First-principles data

r²SCAN gives monoclinic GdTa3O9 [P21/m] a magnetization M of 0.0 μB/atom. r²SCAN predicts that monoclinic ScMg2Au6 [C2/c] has a D(EF) with spin-orbit interaction of 0.37 per eV per atom. r2SCAN+rVV10 predicts that Tl2PtCl6(100) [Fm-3m] covered by Sc2O3(100) [Ia-3] has a work of separation W_sep of 0.93 J/m^2, a minimum distance across the interface d_min of 2.28 angstrom and a dipole potential step across the interface of -0.76 eV. r²SCAN predicts that tetragonal Mg5RhAu [P4/mmm] has an enthalpy of formation of -0.4 eV atom⁻¹. r²SCAN gives tetragonal Ag2PtIn [P4/mmm] an Ag 4d PDOS at EF (states/eV/Ag atom) of 0.068, a Pt 5d PDOS at EF (states/eV/Pt atom) of 0.34, an In 5s PDOS at EF (states/eV/In atom) of 0.075 and an In 5p PDOS at EF (states/eV/In atom) of 0.49. r²SCAN gives trigonal HgCd3SeTe3 [P3m1] an average electron effective mass of 0.05 mₑ. r²SCAN predicts that a (001)-oriented surface of monoclinic IrMoO6 [P21/c] has a surface energy of 0.4 J/m^2. r²SCAN predicts that tetragonal ordered Sn0.25Ge0.75 [P-4m2] has a reflectivity at 450 nm of 45 %, a reflectivity at 550 nm of 42 %, a reflectivity at 633 nm of 43 % and a reflectivity at 650 nm of 43 %. r²SCAN gives cubic Hf2Ir [Fd-3m] a C_abs/V of a small sphere in water (400–700 nm) of 11 μm²/μm³ and a C_abs/V of a small sphere in water (700–1350 nm) of 4.1 μm²/μm³. r2SCAN with spin–orbit coupling predicts that electrons in HgGeSe [C2/m] (remark: The undoped crystal's own electrons and holes change the coefficient by 10 μV/K or more up to 10²¹ per cm³ at 300 K, up to 10²¹ at 600 K and up to 10²¹ at 900 K, and the second set's often at heavier doping and lower temperature too. Those values hang on the overlap, and on giving electrons and holes the same relaxation time. r2SCAN can close a real gap. HSE06 gives these bands no gap) has a Seebeck coefficient (1e+18 cm⁻³ doping, 300 K) of -19 μV K⁻¹, a Seebeck coefficient (1e+19 cm⁻³ doping, 300 K) of -19 μV K⁻¹, a Seebeck coefficient (1e+20 cm⁻³ doping, 300 K) of -20 μV K⁻¹ and a Seebeck coefficient (1e+21 cm⁻³ doping, 300 K) of -20 μV K⁻¹. r²SCAN predicts that cubic CaScMgIn [F-43m] has a plasma frequency ωp of 2.76 eV, a Fermi-surface rms average of vF of 3.72 ×10⁵ m/s and an interconnect figure of merit ρλ of 25.7 ×10⁻¹⁶ Ω m². r²SCAN gives orthorhombic Cu2AuAl [Pmmn] (remark: metallic, and in good metals electrons carry most of the heat) a B/G of 3.14, a longitudinal elastic wave velocity (vl) of 4.51 km s⁻¹, a transverse wave speed cT of 2.13 km s⁻¹, a vm of 2.40 km s⁻¹, a Debye temperature θD of 299 K and a κL,min of 0.86 W/m·K. r²SCAN gives hexagonal TbPtSn [P-62m] an ε2^inter(3 eV) of 18 and an ε2^inter(5 eV) of 8.6. r²SCAN gives Ta2NbSe4 [C2/m] a ρ × λ (worst axis) of 78.6 ×10⁻¹⁶ Ω m². r2SCAN with spin–orbit coupling predicts that p-type conduction in monoclinic tantalum diarsenide (TaAs2) [C2/m] (remark: The undoped crystal's own electrons and holes change the coefficient by 10 μV/K or more up to 10²⁰ per cm³ at 300 K, up to 10²⁰ at 600 K and up to 10²¹ at 900 K, and the second set's often at heavier doping and lower temperature too. Those values, of which some even have their sign reversed, hang on the overlap, and on giving electrons and holes the same relaxation time. r2SCAN can close a real gap. HSE06 gives these bands no gap) has a peak τ-scaled power factor σS²/τ at 300 K of 5.5 ×10¹⁰ W/(m K² s), a peak τ-scaled power factor σS²/τ at 600 K of 15 ×10¹⁰ W/(m K² s) and a peak τ-scaled power factor σS²/τ at 900 K of 23 ×10¹⁰ W/(m K² s). r²SCAN gives tetragonal Sn8Bi [I4/mmm] a Sn 5s PDOS at EF (states/eV/Sn atom) of 0.076, a Sn 5p PDOS at EF (states/eV/Sn atom) of 0.39, a Bi 6s PDOS at EF (states/eV/Bi atom) of 0.035 and a Bi 6p PDOS at EF (states/eV/Bi atom) of 0.54. r2SCAN+rVV10 shifted to the HSE06 gap gives orthorhombic BaSr2MnS4 [Cmcm] an index of refraction along a at a wavelength of 589 nm of 2.26, a nb(589 nm) of 2.23 and a refractive index nc at 589 nm of 2.22. r2SCAN shifted to the HSE06 gap predicts that orthorhombic perchlorate of potash (KClO4) [Pnma] has an index of refraction along a at a wavelength of 589 nm of 1.57, a nb(589 nm) of 1.56 and a refractive index nc at 589 nm of 1.56. When it is measured, the refractive index is 1.4737 (orthorhombic, at 589 nm, single value) and the refractive index is 1.4737 (orthorhombic, anisotropic crystal). r2SCAN with HSE06 band edges predicts that Li on the Zn site in rhombohedral KZn2(BO3)Cl2 [R32] (remark: further charges may be stable) has an unpaired electron number in the q = 0 state of 1 and an unpaired electron number in the q = -1 state of 0.00. HSE06+D3 predicts that rhombohedral ZnIn2S4 [R3m] has a lattice constant a of 3.880 angstrom, a c-axis length of 36.81 angstrom, a density of 4.393 g/cm3, an average nearest-neighbor distance of 2.431 angstrom, a shortest Zn–neighbor distance in the first coordination shell of 2.295 angstrom and a first-shell Zn bond distance (max.) of 2.626 angstrom. Measurements on it find a = 3.85, c = 37.06 Å (α) and a density of 4.38 g/cm³ ((III)a layered polytype). r²SCAN gives monoclinic Mg3Rh2Ga7 [C2/c] a mean atomic volume of 17 Å3/atom. r2SCAN+rVV10 predicts that tetragonal BaAgTeF [P4/nmm] has an enthalpy of formation of -2.2 eV atom⁻¹. r2SCAN+rVV10 gives BaGa2Br6 [R3] an electron density-of-states effective mass of 1.4 mₑ, a NC (300 K) of 4.2e+19 cm^-3, an energy difference between the first and second conduction bands of 0.75 eV, a hole effective mass of 2.7 mₑ, a mh* (DOS) of 8.3 mₑ and a valence band effective density of states Nv at 300 K of 6e+20 cm^-3. r2SCAN+rVV10 predicts that monoclinic Nb2Te3 [C2/m] (absolute temperature 300 K) has a median mean free path of heat carriers of 23 nm, a median vg of heat-carrying phonons of 1.9 km s⁻¹ and a median heat-carrier lifetime of 10 ps. r2SCAN with HSE06 band edges predicts that S vacancy in NaLaGa4S8 [Fddd] (site 32h at 0.0 0.0 0.58) (remark: further charges may be stable) has an unpaired electron number in the q = +2 state of 0.00, an unpaired electron number in the q = 0 state of 0.00, an unpaired electron number in the q = -1 state of 1 and an unpaired electron number in the q = -2 state of 0.00. DD-RSH-CAM gives the Fe interstitial in aluminium nitride (AlN) a charge-state transition level (2+/3+) referenced to the VBM of 0.57 eV, a charge-state transition level (2+/3+) under the CBM of 5.90 eV, a charge-state transition level (0/1+) referenced to the VBM of 5.55 eV and a donor ionization energy (0/1+) of 0.92 eV. HSE06 with spin–orbit coupling gives p-type conduction in tetragonal Mg2ZnCrN4 [I-42m] a peak τ-scaled power factor σS²/τ at 300 K of 32 ×10¹⁰ W/(m K² s), a peak τ-scaled power factor σS²/τ at 600 K of 62 ×10¹⁰ W/(m K² s) and a peak τ-scaled power factor σS²/τ at 900 K of 78 ×10¹⁰ W/(m K² s). r2SCAN+rVV10 predicts that rhombohedral RbK28Li3Si32 [R-3] (nonmagnetic calculation) has a theoretical minimum direct band gap of 1.99 eV. WC predicts that orthorhombic Cu2Co3 [Fmmm] (under 5 GPa) has a magnetization M of 1.0 μB/atom. r2SCAN+rVV10 predicts that Ca2Si(011) [Pnma] covered by NbFeSb(110) [F-43m] has a work of separation W_sep of 1.98 J/m^2, a minimum distance across the interface d_min of 2.52 angstrom and a dipole potential step across the interface of 1.75 eV. r2SCAN+U gives NiMn3O8 [R-3m] an electron density-of-states effective mass of 3.0 mₑ, a NC (300 K) of 1.3e+20 cm^-3, an E(next same-spin CB) − E(lowest CB) of 0.16 eV, a hole effective mass of 5.3 mₑ, a mh* (DOS) of 14 mₑ and a valence band effective density of states Nv at 300 K of 1.3e+21 cm^-3. PBEsol gives the (010) surface of BaS2 [C2/c] (7.0 Å film) a CBM depth below vacuum of 2.2 eV.